DFT results

When cubic AlCaO6SrV [F-43m, no. 216] is calculated with G₀W₀@r²SCAN (with r²SCAN's spin-orbit coupling added), the theoretical min. direct gap (G0W0, incl. SOC) is 2.78 eV and the theoretical difference between the direct and fundamental band gaps (G0W0+SOC) is 0.07 eV.
We ran r2SCAN meta-GGA on monoclinic BeF6KTl [P21/m, no. 11] and found that its electron effective mass m* is 0.88 m0.
When Si-site Al (AlSi) in Ca3In2O12Si3 garnet (in the growth that favours it most) is calculated with r²SCAN with HSE06 band edges (remark: further charges may be stable), the formation energy in the +1 charge state with the Fermi level at the valence band maximum is 1.73 eV, the formation energy in the 0 charge state with the Fermi level at the valence band maximum is 1.38 eV and the formation energy in the -1 charge state with the Fermi level at the valence band maximum is 3.00 eV.
We ran a dielectric-dependent hybrid with spin–orbit coupling on K0.5Na0.5TaO3/Ba0.5Sr0.5TiO3 on K0.5Ag0.5NbO3(001) and found that its valence band offset E_v(first layer) − E_v(second layer) is -0.433 eV, its theoretical E_g(first layer) is 3.91 eV and its theoretical E_g(second layer) is 3.27 eV.
When rhombohedral CrHf3S6 [R-3, no. 148] is calculated with r2SCAN meta-GGA, the magnitude of the S quadrupole coupling constant is 4.35 MHz and the highest nuclear quadrupole resonance frequency of sulfur is 2.38 MHz.
We ran r2SCAN meta-GGA on orthorhombic AgBiTi4 [Cmmm, no. 65] and found that its plasma frequency is 2.66 eV, its RMS Fermi velocity is 3.03 ×10⁵ m/s, its ρ_0 × λ is 23.6 ×10⁻¹⁶ Ω m², its ħω_p,min is 1.13 eV, its ω_p,max is 3.18 eV and its resistivity × MFP along the best axis is 16.1 ×10⁻¹⁶ Ω m².
We ran r2SCAN meta-GGA on tetragonal H4Li2Pd [I4/mmm, no. 139] and found that its bulk modulus K is 32 GPa.
We ran HSE06+D3 on alpha-PbO [P4/nmm] and found that its ΔH_f is -1.05 eV/atom. Experimentally, it has a formation enthalpy of -217.3 kJ/mol, or -1.126 eV/atom (litharge, 298 K).
When rhombohedral AlB2GaO7Sr [R3, no. 146] is calculated with r2SCAN meta-GGA, the calculated density is 3.081 g cm⁻³, the avg. NN distance r_NN is 1.549 angstrom, the a is 4.922 angstrom, the unit-cell edge length c is 24.51 angstrom, the average distance from Ga to its 4 nearest neighbors is 1.831 angstrom and the average distance from Al to its 4 nearest neighbors is 1.748 angstrom.
When MgAl2Se4 on MoSe2 is calculated with r²SCAN+rVV10, the interfacial binding energy (E_b) is 14.0 meV Å⁻², the interlayer separation is 3.53 angstrom and the interface dipole energy is -0.103 eV.
When Pr3Mg4Tl4 [Immm] is calculated with r2SCAN meta-GGA, the modulus of rigidity is 37 GPa and the Young's modulus is 90 GPa.
When CaIn2O4 [Fd-3m] is calculated with DFT-LDA, the lowest Γ-point phonon frequency excluding acoustic modes (imaginary reported as negative) is 87.13 cm^-1.
We ran r²SCAN+U on rhombohedral O12P3TaV [R3c, no. 161] and found that its ΔH_f is -2.66 eV/atom.
When rhombohedral F3K3O3Te [R3, no. 146] is calculated with HSE06 hybrid DFT, the theoretical minimum vertical gap between the valence and conduction bands is 4.74 eV, the bandgap calculated with spin–orbit coupling (SOC) is 4.73 eV and the theoretical E_g^dir (with SOC) is 4.75 eV.
When tetragonal As2LaPtRh [P4/nmm, no. 129] is calculated with r2SCAN meta-GGA, the La 5d orbital occupancy per atom is 2.1, the normalized first moment of the occupied La 5d projected density of states about E_F is -2.92 eV, the La 4f orbital occupancy per atom is 0.2, the normalized first moment of the occupied La 4f projected density of states about E_F is -2.01 eV, the Pt 5d orbital occupancy per atom is 8.8 and the normalized first moment of the occupied Pt 5d projected density of states about E_F is -4.24 eV.
We ran r2SCAN meta-GGA on tetragonal As3Ni4Rb [P4/mmm, no. 123] and found that its perceptual lightness L* is 79, its a* is 1, its color parameter b* is 18 and its CIELAB chroma C* is 18.